LaGdBe2O5 (space group P-1); r²SCAN; density 6.62 g/cm³; energy above competing phases 45 meV/atom; cohesive energy 6.64 eV/atom
Sr4Ta2O9 (space group P321); r²SCAN; density 6.32 g/cm³; energy above competing phases 20 meV/atom; cohesive energy 6.50 eV/atom
KFe2(PO4)2 (space group R-3); r²SCAN; density 3.32 g/cm³; energy above competing phases 31 meV/atom; cohesive energy 5.21 eV/atom
Be2AlCrO5 (space group Cc); GGA-PBE; density 3.82 g/cm³; energy above competing phases 114 meV/atom; cohesive energy 5.89 eV/atom